ordered BeZnS0.5Te1.5 (space group #8)
functional: PBEsol
unit-cell volume: 361.2 Å³
number of atoms in the cell: 16

OsS2 (space group #136)
functional: r2SCAN
unit-cell volume: 104.7 Å³
number of atoms in the cell: 6
volume per atom: 17.45 Å³

MgRuCuSi (space group #216)
functional: AM05
unit-cell volume (16 atoms): 206.8 Å³
volume per atom: 12.93 Å³

anti-ThCr2Si2-type Er2BiO2
functional: r2SCAN
unit-cell volume (Z = 2): 204.2 Å³

TaB2 (space group Pmmn)
functional: TM
unit-cell volume (Z = 2): 61.92 Å³

SrV2O6 (space group #12)
functional: r2SCAN
unit-cell volume (18 atoms): 276.7 Å³

BSi2Sb (space group #122)
functional: r2SCAN
unit-cell volume (Z = 4): 296.3 Å³

HgCd3SeTe3 (space group P3m1)
functional: r2SCAN
unit-cell volume: 269.5 Å³
number of atoms in the cell: 8

InCdBiCl6 (space group #149)
functional: PBEsol
unit-cell volume (9 atoms): 278.3 Å³

MgCdZnO3 (space group P3m1)
functional: PET-MAD-S 1.6 (machine-learned potential)
unit-cell volume: 79.02 Å³
number of atoms in the cell: 6

C2N2S (space group #61)
functional: CHGNet 0.3.0+D3(BJ) (machine-learned potential)
remark: doubtful: it relaxed to a cell whose proportions differ from the given one's by over 8%
unit-cell volume: 687.3 Å³
number of atoms in the cell: 40

Zr3RhC (space group #63)
functional: r2SCAN
unit-cell volume: 347.0 Å³
number of formula units Z: 4

CoNi4 (space group #87)
functional: LDA
unit-cell volume: 100.3 Å³
number of atoms in the cell: 10
volume per atom: 10.03 Å³

YHCl2 (space group #194)
functional: rVV10
unit-cell volume: 157.5 Å³
number of formula units Z: 2
volume per atom: 19.69 Å³

CoFe8 (space group #139)
functional: PBEsol
unit-cell volume (Z = 2): 177.6 Å³

Sr2Pd3AuBi4 (space group #115)
functional: r2SCAN
unit-cell volume (Z = 1): 261.9 Å³

CdHfF6 (space group #225)
functional: PBEsol
unit-cell volume: 599.2 Å³
number of atoms in the cell: 32

SrSnN2 (space group I-42d)
functional: PBEsol+D3(BJ)-ATM
unit-cell volume: 259.3 Å³
number of formula units Z: 4
volume per atom: 16.20 Å³

beta-Fe2O(PO4) (space group I41/amd)
functional: r²SCAN+rVV10
unit-cell volume (32 atoms): 354.6 Å³

CsCl-type YCd
functional: BLYP
unit-cell volume: 54.98 Å³
number of atoms in the cell: 2
volume per atom: 27.49 Å³

LaNbSi3 (space group #194)
functional: r2SCAN
unit-cell volume: 195.6 Å³
number of atoms in the cell: 10

K2NiF4-type Sr2SnO4 (space group #139)
functional: HSE06
unit-cell volume: 206.9 Å³
number of formula units Z: 2

MgAg2SnS4 (space group #111)
functional: LDA
unit-cell volume: 179.0 Å³
number of atoms in the cell: 8

Cs2Ni3ZrF12 (space group #166)
functional: PBE+U
unit-cell volume (hexagonal axes): 921.8 Å³
number of formula units Z: 3